Compound; Space group; Method; Result
Pb5SSe4; I4/mmm; r²SCAN; "cell volume 578.5 Å³; number of formula units Z 2"
HfVF6; Fm-3m; HSE06; "unit cell volume 543.0 Å³; number of formula units Z 4"
Mn2Fe10CoNi; Amm2; MACE-MPA-0 (machine-learned potential); cell volume V (28 atoms) 319.0 Å³
LuScSiGeO7; P1; MACE-MPA-0 (machine-learned potential); "cell volume 140.2 Å³; number of atoms in the cell 11"
TiReS2Te2; P3m1; rev-vdW-DF2; unit cell volume (Z = 1) 132.2 Å³
CdZnSSe; R3m; PET-MAD-S 1.6 (machine-learned potential); "unit cell volume (hexagonal axes, 12 atoms) 287.9 Å³; volume per atom 23.99 Å³"
KHgBr3; Pm-3m; LDA; cell volume V (5 atoms) 160.6 Å³
LiCaNi3In; P6_3mc; PBE; "cell volume V 196.6 Å³; number of formula units Z 2; volume per atom 16.38 Å³"